r2SCAN+rVV10 run on P2₁/c HfO₂(10-1)/Im-3m Fe(110) stack (remark: an idealized interface; this method failed its lab check) finished: inverse areal capacitance of the interface with ions free to relax = -0.2 m²/F, additional equivalent oxide thickness (EOT) including ionic relaxation = -0.1 angstrom
DFT (r2SCAN) run on SrAu₅Cd (I-4m2), no spin finished: crystal density = 13.63 g/cm³, atomization energy per atom = 3.32 eV per atom, DOS at the Fermi level = 0.326 per eV per atom
DFT (r2SCAN) run on Sn₃O₄ (P4₂/mbc) finished: static k value = 13.0
DFT (r2SCAN) run on RuIrSi₂ (Cm) (remark: metallic, and in good metals electrons carry most of the heat) finished: ratio of bulk to shear moduli (K/G) = 2.27, longitudinal speed of sound = 6.10 km/s, shear wave velocity = 3.21 km/s, average speed of sound = 3.59 km/s, Debye temperature T_D = 456 K, lower limit of lattice thermal conductivity = 1.3 W m-1 K-1
r2SCAN on a learned potential's paths run on scheelite-type CaMoO₄ (I4₁/a), Ca vacancy migration, ion charge: 2, path: the easiest finished: diffusion barrier = 1.97 eV
DFT (r2SCAN) run on BaMg₂PtAg(110) surface (I4mm), BaPtAg-terminated, with 2 Mg beneath finished: vacuum work function = 2.77 eV
r2SCAN+rVV10 run on Ba₂NiRh (R3m) finished: wavelength of the dip in reflectivity = 610 nm, R_min at the reflectivity dip = 42 %
r2SCAN+U run on KTlUI₆ (P-31c) finished: volume per atom = 49.8 Å³/atom
DFT (r2SCAN) run on Y₂NiOs₃ (R-3m) finished: volume per atom = 17.2 Å³/atom
DFT (r2SCAN) run on K₂Na₂NpO₄ (C2/m) finished: energy above the convex hull = 41 meV atom⁻¹, atomization energy per atom = 4.37 eV per atom, crystal density = 4.44 g/cm³, formation energy with SOC = -2.197 eV per atom
DFT (r2SCAN) run on CaMgGa (P-62m) finished: mean Ca Bader volume = 15.6 Å^3, mean Mg Bader volume = 10.6 Å^3, mean Ga Bader volume = 46.6 Å^3
DFT (r2SCAN) run on FeNi₂B (Pnma) finished: PDOS(E_F) of iron 3d orbitals per eV per atom of Fe = 0.72, PDOS(E_F) of nickel 3d orbitals per eV per atom of Ni = 0.49, PDOS(E_F) of boron 2p orbitals per eV per atom of B = 0.23